r2SCAN with spin–orbit coupling predicts that electron carriers in IrAuSe<sub>2</sub> (space group R-3m) (remark: The undoped crystal's own electrons and holes change the coefficient by 10 μV/K or more up to 10¹⁹ per cm³ at 900 K, and the second set's often at heavier doping and lower temperature too. Those values hang on the gap, and on giving electrons and holes the same relaxation time. r2SCAN usually makes a gap too narrow. HSE06 gives these bands a gap of 1.40 eV) has a Seebeck coefficient at 900 K and a carrier concentration of 1e+18 cm⁻³ of -359 uV/K, a Seebeck coefficient at 900 K and a carrier concentration of 1e+19 cm⁻³ of -447 uV/K, a Seebeck coefficient at 900 K and a carrier concentration of 1e+20 cm⁻³ of -275 uV/K and a Seebeck coefficient at 900 K and a carrier concentration of 1e+21 cm⁻³ of -114 uV/K.

HSE06 with spin–orbit coupling predicts that holes in Au2O(SeO3)2 (space group Pba2) (remark: The holes are so heavy that they may hop rather than move in bands, which the calculation assumes) has a Seebeck coefficient at 900 K and a carrier concentration of 1e+18 cm⁻³ of 837 uV/K, a Seebeck coefficient at 900 K and a carrier concentration of 1e+19 cm⁻³ of 638 uV/K, a Seebeck coefficient at 900 K and a carrier concentration of 1e+20 cm⁻³ of 440 uV/K and a Seebeck coefficient at 900 K and a carrier concentration of 1e+21 cm⁻³ of 239 uV/K.

HSE06 with spin–orbit coupling predicts that holes in PbSnTe2 (space group R3m) has a Seebeck coefficient at 900 K and a carrier concentration of 1e+18 cm⁻³ of -47 uV/K, a Seebeck coefficient at 900 K and a carrier concentration of 1e+20 cm⁻³ of 167 uV/K and a Seebeck coefficient at 900 K and a carrier concentration of 1e+21 cm⁻³ of 75 uV/K.

r2SCAN with spin–orbit coupling predicts that electrons in YAuTe2 (space group Amm2) (remark: The undoped crystal's own electrons and holes change the coefficient by 10 μV/K or more up to 10²¹ per cm³ at 300 K, up to 10²¹ at 600 K and up to 10²¹ at 900 K, and the second set's often at heavier doping and lower temperature too. Those values hang on the overlap, and on giving electrons and holes the same relaxation time. r2SCAN can close a real gap. HSE06 gives these bands no gap) has a Seebeck coefficient at 900 K and a carrier concentration of 1e+18 cm⁻³ of -4 uV/K, a Seebeck coefficient at 900 K and a carrier concentration of 1e+19 cm⁻³ of -4 uV/K, a Seebeck coefficient at 900 K and a carrier concentration of 1e+20 cm⁻³ of -4 uV/K and a Seebeck coefficient at 900 K and a carrier concentration of 1e+21 cm⁻³ of -1 uV/K.

HSE06 with spin–orbit coupling gives electron carriers in Zn<sub>2</sub>HgSe<sub>3</sub> (space group Cc) a Seebeck coefficient at 900 K and a carrier concentration of 1e+18 cm⁻³ of -354 uV/K and a Seebeck coefficient at 900 K and a carrier concentration of 1e+19 cm⁻³ of -173 uV/K.

HSE06 with spin–orbit coupling gives electron carriers in MoLuO<sub>4</sub>Cl (space group P-1) a Seebeck coefficient at 900 K and a carrier concentration of 1e+18 cm⁻³ of -728 uV/K, a Seebeck coefficient at 900 K and a carrier concentration of 1e+19 cm⁻³ of -530 uV/K, a Seebeck coefficient at 900 K and a carrier concentration of 1e+20 cm⁻³ of -334 uV/K and a Seebeck coefficient at 900 K and a carrier concentration of 1e+21 cm⁻³ of -155 uV/K.

r2SCAN with spin–orbit coupling predicts that electron carriers in InLaPO (space group R-3m) has a Seebeck coefficient at 900 K and a carrier concentration of 1e+18 cm⁻³ of -770 uV/K, a Seebeck coefficient at 900 K and a carrier concentration of 1e+19 cm⁻³ of -572 uV/K, a Seebeck coefficient at 900 K and a carrier concentration of 1e+20 cm⁻³ of -374 uV/K and a Seebeck coefficient at 900 K and a carrier concentration of 1e+21 cm⁻³ of -186 uV/K.

HSE06 with spin–orbit coupling predicts that electron carriers in HgPb<sub>2</sub>O<sub>2</sub>Cl<sub>2</sub> (space group C2/m) has a Seebeck coefficient at 900 K and a carrier concentration of 1e+18 cm⁻³ of -625 uV/K, a Seebeck coefficient at 900 K and a carrier concentration of 1e+19 cm⁻³ of -428 uV/K, a Seebeck coefficient at 900 K and a carrier concentration of 1e+20 cm⁻³ of -247 uV/K and a Seebeck coefficient at 900 K and a carrier concentration of 1e+21 cm⁻³ of -109 uV/K.

r2SCAN with spin–orbit coupling predicts that electron carriers in RhTiAs (space group F-43m) (remark: The undoped crystal's own electrons and holes change the coefficient by 10 μV/K or more up to 10¹⁸ per cm³ at 900 K, and the second set's often at heavier doping and lower temperature too. Those values hang on the gap, and on giving electrons and holes the same relaxation time. r2SCAN usually makes a gap too narrow. HSE06 gives these bands a gap of 1.59 eV) has a Seebeck coefficient at 900 K and a carrier concentration of 1e+18 cm⁻³ of -387 uV/K, a Seebeck coefficient at 900 K and a carrier concentration of 1e+19 cm⁻³ of -553 uV/K, a Seebeck coefficient at 900 K and a carrier concentration of 1e+20 cm⁻³ of -368 uV/K and a Seebeck coefficient at 900 K and a carrier concentration of 1e+21 cm⁻³ of -205 uV/K.

HSE06 gives hole transport in Ho<sub>2</sub>O<sub>2</sub>Se (space group P-3m1) a Seebeck coefficient at 900 K and a carrier concentration of 1e+18 cm⁻³ of 697 uV/K, a Seebeck coefficient at 900 K and a carrier concentration of 1e+19 cm⁻³ of 499 uV/K, a Seebeck coefficient at 900 K and a carrier concentration of 1e+20 cm⁻³ of 302 uV/K and a Seebeck coefficient at 900 K and a carrier concentration of 1e+21 cm⁻³ of 115 uV/K.

HSE06 with spin–orbit coupling predicts that hole transport in Ag<sub>3</sub>GaP<sub>2</sub>O<sub>8</sub> (space group C2/m) has a Seebeck coefficient at 900 K and a carrier concentration of 1e+18 cm⁻³ of 804 uV/K, a Seebeck coefficient at 900 K and a carrier concentration of 1e+19 cm⁻³ of 606 uV/K, a Seebeck coefficient at 900 K and a carrier concentration of 1e+20 cm⁻³ of 407 uV/K and a Seebeck coefficient at 900 K and a carrier concentration of 1e+21 cm⁻³ of 204 uV/K.

HSE06 with spin–orbit coupling predicts that electron carriers in AuNa<sub>2</sub>KO<sub>2</sub> (space group Pnnm) has a Seebeck coefficient at 900 K and a carrier concentration of 1e+18 cm⁻³ of -762 uV/K, a Seebeck coefficient at 900 K and a carrier concentration of 1e+19 cm⁻³ of -563 uV/K, a Seebeck coefficient at 900 K and a carrier concentration of 1e+20 cm⁻³ of -366 uV/K and a Seebeck coefficient at 900 K and a carrier concentration of 1e+21 cm⁻³ of -173 uV/K.

HSE06 with spin–orbit coupling predicts that hole transport in ZnV<sub>2</sub>O<sub>6</sub> (zinc metavanadate) (space group P-1) has a Seebeck coefficient at 900 K and a carrier concentration of 1e+18 cm⁻³ of 801 uV/K, a Seebeck coefficient at 900 K and a carrier concentration of 1e+19 cm⁻³ of 603 uV/K, a Seebeck coefficient at 900 K and a carrier concentration of 1e+20 cm⁻³ of 405 uV/K and a Seebeck coefficient at 900 K and a carrier concentration of 1e+21 cm⁻³ of 209 uV/K.

r2SCAN with spin–orbit coupling gives electron carriers in Sc<sub>2</sub>Ca<sub>2</sub>Si<sub>2</sub>O (space group I4/mmm) (remark: The undoped crystal's own electrons and holes change the coefficient by 10 μV/K or more up to 10²⁰ per cm³ at 300 K, up to 10²¹ at 600 K and up to 10²¹ at 900 K, and the second set's often at heavier doping and lower temperature too. Those values hang on the overlap, and on giving electrons and holes the same relaxation time. r2SCAN can close a real gap) a Seebeck coefficient at 900 K and a carrier concentration of 1e+18 cm⁻³ of -5 uV/K, a Seebeck coefficient at 900 K and a carrier concentration of 1e+19 cm⁻³ of -6 uV/K, a Seebeck coefficient at 900 K and a carrier concentration of 1e+20 cm⁻³ of -12 uV/K and a Seebeck coefficient at 900 K and a carrier concentration of 1e+21 cm⁻³ of -34 uV/K.

HSE06 with spin–orbit coupling predicts that hole transport in In<sub>3</sub>CuP<sub>2</sub>Te<sub>2</sub> (space group P-4m2) has a Seebeck coefficient at 900 K and a carrier concentration of 1e+18 cm⁻³ of 374 uV/K, a Seebeck coefficient at 900 K and a carrier concentration of 1e+19 cm⁻³ of 415 uV/K, a Seebeck coefficient at 900 K and a carrier concentration of 1e+20 cm⁻³ of 243 uV/K and a Seebeck coefficient at 900 K and a carrier concentration of 1e+21 cm⁻³ of 108 uV/K.

r2SCAN with spin–orbit coupling predicts that hole transport in ordered Mg<sub>0.5</sub>Zn<sub>0.5</sub>Te (space group P3m1) has a Seebeck coefficient at 900 K and a carrier concentration of 1e+18 cm⁻³ of 646 uV/K, a Seebeck coefficient at 900 K and a carrier concentration of 1e+19 cm⁻³ of 449 uV/K, a Seebeck coefficient at 900 K and a carrier concentration of 1e+20 cm⁻³ of 259 uV/K and a Seebeck coefficient at 900 K and a carrier concentration of 1e+21 cm⁻³ of 99 uV/K.

r2SCAN with spin–orbit coupling gives hole transport in TaY<sub>2</sub>LaO<sub>7</sub> (space group Cmcm) a Seebeck coefficient at 900 K and a carrier concentration of 1e+18 cm⁻³ of 746 uV/K, a Seebeck coefficient at 900 K and a carrier concentration of 1e+19 cm⁻³ of 548 uV/K, a Seebeck coefficient at 900 K and a carrier concentration of 1e+20 cm⁻³ of 352 uV/K and a Seebeck coefficient at 900 K and a carrier concentration of 1e+21 cm⁻³ of 170 uV/K.

r2SCAN with spin–orbit coupling predicts that electron carriers in DyLiRb<sub>2</sub>Br<sub>6</sub> (space group Fm-3m) has a Seebeck coefficient at 900 K and a carrier concentration of 1e+18 cm⁻³ of -774 uV/K, a Seebeck coefficient at 900 K and a carrier concentration of 1e+19 cm⁻³ of -576 uV/K, a Seebeck coefficient at 900 K and a carrier concentration of 1e+20 cm⁻³ of -378 uV/K and a Seebeck coefficient at 900 K and a carrier concentration of 1e+21 cm⁻³ of -187 uV/K.

HSE06 with spin–orbit coupling predicts that electrons in BaGe2As2 (space group P42mc) has a Seebeck coefficient at 900 K and a carrier concentration of 1e+18 cm⁻³ of -347 uV/K, a Seebeck coefficient at 900 K and a carrier concentration of 1e+19 cm⁻³ of -427 uV/K, a Seebeck coefficient at 900 K and a carrier concentration of 1e+20 cm⁻³ of -242 uV/K and a Seebeck coefficient at 900 K and a carrier concentration of 1e+21 cm⁻³ of -85 uV/K.

r2SCAN with spin–orbit coupling gives hole transport in CuHf<sub>2</sub>Ge<sub>4</sub> (space group Cmcm) (remark: The undoped crystal's own electrons and holes change the coefficient by 10 μV/K or more up to 10²¹ per cm³ at 300 K, up to 10²¹ at 600 K and up to 10²¹ at 900 K, and the second set's often at heavier doping and lower temperature too. Those values hang on the overlap, and on giving electrons and holes the same relaxation time) a Seebeck coefficient at 900 K and a carrier concentration of 1e+20 cm⁻³ of 10 uV/K.

r2SCAN with spin–orbit coupling predicts that holes in In2F3 (space group C2/m) has a Seebeck coefficient at 900 K and a carrier concentration of 1e+18 cm⁻³ of 663 uV/K, a Seebeck coefficient at 900 K and a carrier concentration of 1e+19 cm⁻³ of 469 uV/K, a Seebeck coefficient at 900 K and a carrier concentration of 1e+20 cm⁻³ of 274 uV/K and a Seebeck coefficient at 900 K and a carrier concentration of 1e+21 cm⁻³ of 96 uV/K.

r2SCAN with spin–orbit coupling gives holes in YAgOTe (space group P4/nmm) a Seebeck coefficient at 900 K and a carrier concentration of 1e+18 cm⁻³ of 716 uV/K, a Seebeck coefficient at 900 K and a carrier concentration of 1e+19 cm⁻³ of 519 uV/K, a Seebeck coefficient at 900 K and a carrier concentration of 1e+20 cm⁻³ of 327 uV/K and a Seebeck coefficient at 900 K and a carrier concentration of 1e+21 cm⁻³ of 149 uV/K.

r2SCAN with spin–orbit coupling predicts that electron carriers in GaBaF<sub>5</sub> (space group P2<sub>1</sub>2<sub>1</sub>2<sub>1</sub>) has a Seebeck coefficient at 900 K and a carrier concentration of 1e+18 cm⁻³ of -567 uV/K, a Seebeck coefficient at 900 K and a carrier concentration of 1e+19 cm⁻³ of -370 uV/K and a Seebeck coefficient at 900 K and a carrier concentration of 1e+20 cm⁻³ of -182 uV/K.

r2SCAN with spin–orbit coupling gives holes in ScNbIr2Sb2 (space group Pmn21) (remark: The undoped crystal's own electrons and holes change the coefficient by 10 μV/K or more up to 10¹⁸ per cm³ at 600 K and up to 10¹⁹ at 900 K, and the second set's often at heavier doping and lower temperature too. Those values, of which some even have their sign reversed, hang on the gap, and on giving electrons and holes the same relaxation time. HSE06 gives these bands a gap of 0.94 eV) a Seebeck coefficient at 900 K and a carrier concentration of 1e+18 cm⁻³ of -20 uV/K, a Seebeck coefficient at 900 K and a carrier concentration of 1e+19 cm⁻³ of 247 uV/K, a Seebeck coefficient at 900 K and a carrier concentration of 1e+20 cm⁻³ of 236 uV/K and a Seebeck coefficient at 900 K and a carrier concentration of 1e+21 cm⁻³ of 91 uV/K.